According to r2SCAN meta-GGA, TiAl7 (Fm-3m) has a K0 of 102 GPa. According to r2SCAN meta-GGA, a-Ge35Sb24Te29S12 (remark: a learned potential made the glass) has a DC dielectric constant of 29.818. According to r2SCAN meta-GGA, ScMn3Rh3P4 (P-6m2) has a G of 83.5 GPa, a modulus of elasticity in tension of 209 GPa, a Poisson's ratio of 0.25, a volumetric mass density of 6.96 g cm⁻³, a bulk modulus under hydrostatic loading of 140 GPa and a universal anisotropy index A^U of 0.02. At the r2SCAN+U level, AgMnO2 (C2/m) (at 600 K) shows a Λ_median of heat-carrying phonons of 20 nm, a thermal-conductivity-weighted median phonon group velocity of 3.8 km s⁻¹ and a median τph (heat carriers) of 5.2 ps. According to r2SCAN meta-GGA, Y4IrGa3 (Pmm2) has a cell volume per atom of 23.2 Å3/atom. According to HSE06+SOC, mobile electrons in Cu6TaVS8 (P-4m2) has a Seebeck coefficient at 600 K and a carrier concentration of 1e+18 cm⁻³ of -681 μV K⁻¹, a Seebeck coefficient at 600 K and a carrier concentration of 1e+19 cm⁻³ of -484 μV K⁻¹, a Seebeck coefficient at 600 K and a carrier concentration of 1e+20 cm⁻³ of -291 μV K⁻¹ and a Seebeck coefficient at 600 K and a carrier concentration of 1e+21 cm⁻³ of -128 μV K⁻¹. According to r2SCAN meta-GGA, Sr2AuZn7 (P-4m2) has an EFG Vzz (Sr) of -0.50 ×10²¹ V/m², a η of the EFG at Sr of 0.65, an unsigned quadrupole coupling constant (QCC) of Sr of 3.69 MHz and a highest Sr NQR frequency of 0.593 MHz. According to r2SCAN meta-GGA, Ag3CrF6 (R-3c) has a volumetric mass density of 5.61 g cm⁻³, a decomposition energy (negative if stable) of 31 meV per atom and an E_coh of 3.68 eV atom⁻¹. According to a learned potential, quasi-harmonic to first order, on a structure that the potential relaxed and DFT didn't, Li5Zn2Ni3In5O15 (Imm2) has a MLIP-predicted c-axis CTE at room temperature of 11.3 ×10⁻⁶ K⁻¹. According to optPBE-vdW, Zr6GaBi2 (P-62m) has a calculated bandgap energy of 0.00 eV. At the r2SCAN meta-GGA level, BiCoSe2 (R-3m) shows a DOS at EF of 0.16 per eV per atom. At the r2SCAN+D3(BJ) level, Bi3SbS4F4 (Pm) shows a volumetric mass density of 7.054 g cm⁻³, a mean NN distance of 2.472 Å, a unit-cell parameter a of 6.724 Å, a lattice constant b of 3.887 Å, a cell parameter along the c axis of 8.582 Å and a conventional unit-cell parameter β of 90.02 degrees. At the r2SCAN+rVV10 level, a Ta(110)/ZnCl2(110) stack, fit 3 (remark: this method failed a lab check: work of separation) shows a work of separation W_sep of 1.60 J m-2. According to r2SCAN meta-GGA, Sr2CuAgP2 (P-6m2) has a valence-band hole effective mass within the ab plane of 0.16 m_0 and a hole effective mass along the c axis of 1.2 m_0. At the r2SCAN meta-GGA level, tetragonal LiNH2 shows a powder d_eff of 0.32 pm/V, a maximum SHG coefficient d for parallel pump and harmonic polarizations of 0.44 pm/V and a Miller coefficient of 0.079 pm/V. According to r2SCAN meta-GGA, Sc5Ni4In (P4/mmm) has a σ_abs/V for a small spherical nanoparticle in water at λ = 400–700 nm of 17 μm²/μm³ and a σ_abs/V for a small spherical nanoparticle in water at λ = 700–1350 nm of 10 μm²/μm³. At the r2SCAN with HSE06's shift level, a-Ge50Se50 (at.%) (remark: a learned potential made the glass) shows an index of refraction at 1550 nm of 3.553. According to mBEEF, Te substituting for As in rock-salt InAs (Fm-3m) (1 in 16) (remark: doubtful) has a near-Fermi-level density of states (DOS, window half-width ≈ 0.4 eV) of 0.541 states/eV per atom. At the r2SCAN+rVV10 level, a vanadium-on-Mn substitution in MnB (I41/amd) (1 in every 16 substituted) (remark: doubtful: it includes the strain energy of another functional's geometry) shows a substitutional energy of -0.32 eV. At the MACE-MPA-0 (machine-learned potential) level, a Si-on-Ga substitution (Si_Ga) in Ta10Ga6C (P-31m) (1 in every 12 substituted) shows a substitutional energy of -0.73 eV. According to r2SCAN with HSE06's shift, amorphous Hf50Si37La13 oxynitride with 13% N (remark: a learned potential made the glass) has a calculated band gap energy by the Tauc method of 4.497 eV and an index of refraction at 633 nm of 1.953. According to r2SCAN+rVV10, CdBeTe2 (Pca21) has a volumetric mass density of 5.63 g cm⁻³, a decomposition energy (negative if stable) of 18 meV per atom and an E_coh of 3.03 eV atom⁻¹. According to r2SCAN meta-GGA, Zr2AgAuZn2 (P-6m2) has a wavenumber of the lowest-lying optical phonon at the Brillouin zone centre (negative if imaginary) of 82.95 cm⁻¹. According to r2SCAN meta-GGA, Mn2Pd4GaSn (R-3m) has a m(Mn) of 4.12 μB and a m(Sn) of -0.04 μB.